Calculated properties

formula  symmetry  functional  static SHG coefficient d for parallel polarizations in the optimal direction [pm/V]  d_powder(ω = 0) [pm/V]
gallium(III) telluride  Cc  r2SCAN, static, by perturbation theory  293.19  150.06